DFT-r2SCAN run on Ni3CdN (Pm-3m), (100) surface finished: r²SCAN adsorption energy of H = -0.48 eV
DFT-r2SCAN run on Hf₄GaC₂(001) surface (Cmcm, no. 63), slab: large finished: r²SCAN adsorption energy of H = -1.484 eV